The (105) surface of Hf2Zn (I4/mmm) was studied in r2SCAN, where its γ_surf equals 1.98 J/m².
Within r2SCAN, a (010)-oriented surface of strontium cadmium arsenide (Sr2CdAs2) (Cmc21, no. 36) is found to have a γ_surf of 0.77 J/m².
The (102) surface of Y2Si2O7 (P21/c) was studied in r2SCAN, where its γ_surf equals 1.18 J/m².
A (40-1)-oriented surface of hafnium zirconium oxide (HfZr4O) (C2/c, no. 15) was studied in r2SCAN, where its γ_surf equals 2.01 J/m².